DFT results

Calculations on Mo2AlN (molybdenum aluminum nitride) (P6_3/mmc) with GGA-PBEsol yield a crystal density of 7.710 g/cm^3, a mean nearest-neighbor separation of 2.294 Å, a cell length a of 2.832 Å, a c-axis length of 14.44 Å and an average Al-site bond length (12 nearest neighbors) of 2.802 Å. Calculations on ZrNi4Ag intermetallic (F-43m) with r²SCAN yield a shear modulus of 90.9 GPa, an E-modulus of 235 GPa, a Poisson's ratio σ of 0.29, a crystal density of 9.24 g/cm^3, an inverse volume compressibility of 189 GPa and an elastic anisotropy index Aᵁ of 0.08. With r²SCAN, we obtain for V2S5 (Fdd2) an E_form of -0.6 eV atom⁻¹. With r²SCAN, we obtain for ScTaNb4 intermetallic (P-1) an Im ε_inter at ħω = 3 eV of 16 and an Im ε_inter at ħω = 5 eV of 15. With LAK, we obtain for Pd3Au intermetallic (I4/mmm) an E_form of -0.1 eV atom⁻¹. With r2SCAN+rVV10, we obtain for GdSbO2Br2 (P4mm) a me* (DOS) of 0.31 m_0, a CB effective density of states at 300 K of 4.3e+18 cm^-3, a gap to the next-higher conduction band in the same spin channel of 1.00 eV, an effective mass of holes of 1.3 m_0, a density of states effective mass of holes of 4.9 m_0 and an effective density of states in the valence band at 300 K of 2.8e+20 cm^-3. Calculations on beta-acetonitrile (C2H3N) (Cmc21) (at 1 GPa) with PBEsol+D3(BJ) yield an electron effective mass of 1.01 m_0. With r²SCAN, we obtain for the (311) facet of Mn3Fe intermetallic (P4/mmm) a work function φ of 4.0 eV. Calculations on Sr2MgCu3Sn4 intermetallic (P-4m2) with r²SCAN yield a bare Drude plasma energy of 4.77 eV, a smallest eigenvalue of the unscreened plasma frequency tensor of 3.57 eV, an energy of the lowest-lying plasmon of 12.28 eV, a Q_LSP (−ε′/ε″) at 633 nm of 0.18, a percentage of solar radiation absorbed by an opaque slab of 42 % and a light transmittance τv of a 10 nm layer of 42 %. Measurements on Cs4Fe3F10 (Cmce) find a Néel temperature of 22 K (approximate). Calculations on Cs4Fe3F10 (cesium iron fluoride) (Cmce) with r2SCAN+U yield a Néel temperature TN of 13 K, a magnetic ordering temperature in the mean-field approximation of 54 K, a Weiss constant θ of -19 K, a width of the magnon spectrum of 8.5 meV and a largest spin-wave velocity of 1.4 km/s. With r²SCAN, we obtain for Zr4NbC4 (zirconium niobium carbide) (I4/m) a reflectivity (450 nm) of 40 %, a reflectivity (550 nm) of 43 %, a reflectivity (633 nm) of 48 % and a reflectivity (650 nm) of 48 %. With r2SCAN+rVV10, we obtain for Fe2SeS2 (P1) an E_form of -0.4 eV atom⁻¹. Calculations on a vanadium substitutional on W in TaWGeSi3 (P4mm) (1/4 substitution) with r2SCAN+SOC yield a DOS within ~0.4 eV of EF of 0.248 states/eV per atom. With r²SCAN, we obtain for Hf2CoRh intermetallic (P4/mmm) a magnetic moment per atom of 0.4 μB/atom. With r2SCAN+rVV10, we obtain for C6H8BaO10S2 (P-1) a valence-band separation Ev1 − Ev2 of 0.11 eV. Calculations on Mg2VO3 (P-3m1) with r2SCAN+U yield a bulk modulus K of 172 GPa. Calculations on non-crystalline Te0.46Ge0.27Ga0.14Si0.13 with r2SCAN with HSE06's shift (remark: a learned potential made the glass) yield an optical constant n at 1550 nm of 4.033. With GGA-PBEsol, we obtain for a neutral As interstitial in ZnMnAsO (P4mm) (32-atom cell) a spin polarisation of the electronic states near the Fermi level of 8.10 %, a cell spin magnetic moment of 1.087 Bohr magnetons and a largest on-site spin moment of 3.579 Bohr magnetons. With r2SCAN+rVV10, we obtain for Ac5Pu2S12 (actinium plutonium sulfide) (C2/m) a magnetic moment per atom of 0.1 μB/atom. With r2SCAN with HSE06 band edges, we obtain for Ni2In3 on 6H-SiC(0001) (remark: this method failed its lab check) a Schottky barrier to the conduction band of 1.05 eV and a Schottky barrier to the valence band of 1.85 eV. Calculations on CsLiBeCl4 (P21/m) with r2SCAN+rVV10 yield a hole eff. mass (b direction) of 0.70 m_0 and an a-axis hole effective mass of 15 m_0. Calculations on Yb2Pd2In intermetallic (P4/mbm) with r²SCAN yield a Vzz at the Pd nucleus of 9.63 ×10²¹ V/m², an asymmetry parameter η of the Pd EFG tensor of 0.22, a Pd quadrupolar coupling magnitude of 154 MHz, a highest NQR transition frequency for Pd of 45.6 MHz, a Vzz at the In nucleus of 9.21 ×10²¹ V/m² and an asymmetry parameter η of the In EFG tensor of 0.00. With PET-OMAD-S (machine-learned potential), we obtain for YLuH2O2S2 (Pm) ((001) plane strained biaxially by +1.2%) a V/N of 15 Å^3/atom. Calculations on TlScSnCl6 (thallium scandium tin chloride) (P312) with r2SCAN+rVV10 yield an effective hole mass parallel to the ab plane of 6.7 m_0 and a hole effective mass along c of 5.4 m_0. Calculations on FrLuS2 (P63/mmc) (on the lattice of FrLuSe2) with GGA-PBEsol (remark: without LO-TO splitting) yield a highest Γ-point phonon frequency of 250 1/cm. Calculations on a neutral Fe vacancy in Sc2FeSi2 (C2/m) (Fe-rich) with r²SCAN yield an E_f of 1.4 eV. Calculations on the RuAl(110)/wurtzite-type BeO(11−20) interface with r2SCAN+rVV10 with HSE06 band edges yield a Schottky barrier to the conduction band of 5.07 eV. Calculations on a Pb(Mg) center in BaCa4Mg intermetallic (P4/mmm) (1/4 substitution) with GGA-PBEsol yield a DOS within ~0.4 eV of EF of 1.168 states/eV per atom. Calculations on Ba3Sc4O9 (barium scandium oxide) (R-3m) with PBE0 yield a V/N of 14 Å^3/atom. With HSE, we obtain for Ge2SiSe4 (P2_1/c) a high-frequency dielectric constant of 7.78, a refr. index of 2.79, a birefringence of 0.474, a normal-incidence reflectance below the band gap of 0.223 and an optical polarizability of 29.9 Å³ per formula unit. With BEEF-vdW, we obtain for Nb2Pd intermetallic (I4/mcm) (remark: doubtful: the average over energy may be far from the value at the Fermi level itself, and can even change the other way) a DOS within ~0.2 eV of EF of 1.139 states/eV per atom. Calculations on 1L-WSSe (S side down) in contact with Mo(110) with r2SCAN+rVV10 with HSE06 band edges (remark: this method failed a lab check: a barrier's change between two contacts, against spectra) yield a Schottky barrier to the conduction band of 0.592 eV and a Schottky barrier to the valence band of 1.34 eV.